{"compound": "Bi25 Cl27 O24", "space_group": "Pm", "method": "r2SCAN+rVV10", "unit cell volume (76 atoms) [Å³]": 1492, "volume per atom [Å³]": 19.63}
{"compound": "Hg3 Mg1 Se4", "space_group": "C2/m", "method": "PET-MAD-S 1.6 (machine-learned potential)", "unit cell volume [Å³]": 396.2, "number of formula units Z": 2}
{"compound": "AuCu3-type TmPt3", "method": "r2SCAN0", "unit cell volume [Å³]": 65.60, "number of formula units Z": 1}
{"compound": "C1 N1 Ti2", "space_group": "R-3m", "method": "GGA-PBE", "unit cell volume (hexagonal axes, Z = 3) [Å³]": 118.4}